{"formula": "orthorhombic Rh3PtB4", "sg": "C222, orthorhombic", "xc": "GGA-PBEsol", "remark": "doubtful: it relaxed to a cell whose proportions differ from the given one's by over 8%", "volume of the unit cell [Å³]": 207.0, "number of atoms in the cell": 16}
{"formula": "Hf2Zr2Al3", "sg": "P6/mmm", "xc": "GGA-PBEsol", "volume of the unit cell [Å³]": 133.0, "number of formula units Z": 1, "volume per atom [Å³]": 19.00}
{"formula": "Y3LuSc4In2N10", "sg": "C2", "xc": "GGA-PBEsol", "volume of the unit cell [Å³]": 505.0, "number of atoms in the cell": 40}
{"formula": "IrCu", "sg": "R-3m", "xc": "GGA-PBE", "volume of the unit cell (hexagonal axes) [Å³]": 80.72, "number of atoms in the cell": 6, "volume per atom [Å³]": 13.45}
{"formula": "wolframite-type InVO4", "sg": "P2/c, monoclinic", "xc": "HSE", "volume of the unit cell (12 atoms) [Å³]": 131.2}
{"formula": "rhombohedral ZnAlAsS", "sg": "R3m, rhombohedral", "xc": "GGA-PBEsol", "volume of the unit cell (hexagonal axes, Z = 3) [Å³]": 252.7}
{"formula": "cubic TiFe", "sg": "Pm-3m, cubic", "xc": "vdW-DF2", "volume of the unit cell [Å³]": 27.08, "number of atoms in the cell": 2}
{"formula": "cubic Ca3MgO4", "sg": "Pm-3m, cubic", "xc": "GGA-PBEsol", "volume of the unit cell (8 atoms) [Å³]": 102.0}
{"formula": "monoclinic CsHSO4", "xc": "r²SCAN", "volume of the unit cell (28 atoms) [Å³]": 466.2}
{"formula": "monoclinic La2NdCuAl2O9", "sg": "C2/c, monoclinic", "xc": "r²SCAN", "volume of the unit cell [Å³]": 661.2, "number of formula units Z": 4}
{"formula": "rhombohedral InS", "sg": "R-3m, rhombohedral", "xc": "rev-vdW-DF2", "volume of the unit cell (hexagonal axes, Z = 6) [Å³]": 321.2}
{"formula": "pyrite-type CdSe2", "xc": "MACE-MPA-0+D3(BJ) (machine-learned potential)", "volume of the unit cell (12 atoms) [Å³]": 295.8, "volume per atom [Å³]": 24.65}
{"formula": "monoclinic Ba2Sr4N3H3", "sg": "C2/m, monoclinic", "xc": "GGA-PBEsol", "volume of the unit cell (24 atoms) [Å³]": 476.3}
{"formula": "monoclinic Si2GeO6", "sg": "C2, monoclinic", "xc": "MACE-MPA-0 (machine-learned potential)", "volume of the unit cell (Z = 2) [Å³]": 244.8}
{"formula": "BaBi2F12", "sg": "P-1", "xc": "r2SCAN+D4", "volume of the unit cell [Å³]": 220.4, "number of formula units Z": 1, "volume per atom [Å³]": 14.69}
{"formula": "SnSiO4", "sg": "I-4", "xc": "GGA-PBEsol", "volume of the unit cell [Å³]": 213.9, "number of atoms in the cell": 12}
{"formula": "monoclinic In6P3SbAs2", "sg": "C2/m, monoclinic", "xc": "r²SCAN", "volume of the unit cell [Å³]": 545.3, "number of atoms in the cell": 24, "volume per atom [Å³]": 22.72}
{"formula": "rhombohedral Ag2Co3", "sg": "R-3m, rhombohedral", "xc": "GGA-PBEsol", "volume of the unit cell (hexagonal axes) [Å³]": 195.4, "number of atoms in the cell": 15, "volume per atom [Å³]": 13.03}
{"formula": "tetragonal LuNbO4", "sg": "I41/amd, tetragonal", "xc": "GGA-PBEsol", "volume of the unit cell [Å³]": 334.0, "number of atoms in the cell": 24, "volume per atom [Å³]": 13.92}
{"formula": "monoclinic InGaAl2O6", "sg": "C2/c, monoclinic", "xc": "r²SCAN", "volume of the unit cell [Å³]": 463.2, "number of formula units Z": 4}
{"formula": "orthorhombic PtCuGe2", "sg": "Pnnm, orthorhombic", "xc": "GGA-PBEsol", "volume of the unit cell (Z = 2) [Å³]": 127.9, "volume per atom [Å³]": 15.98}
{"formula": "monoclinic C2H6Zn", "sg": "P21/c, monoclinic", "xc": "HSE06+D3", "remark": "doubtful: two programs disagree under rVV10", "volume of the unit cell (Z = 2) [Å³]": 179.4}
{"formula": "tetragonal WO2Se", "sg": "P4/mmm, tetragonal", "xc": "PET-OMat-S (machine-learned potential)", "volume of the unit cell (4 atoms) [Å³]": 74.65, "volume per atom [Å³]": 18.66}
{"formula": "monoclinic BaTiO3", "sg": "C2/c, monoclinic", "xc": "r²SCAN", "volume of the unit cell [Å³]": 631.2, "number of formula units Z": 8}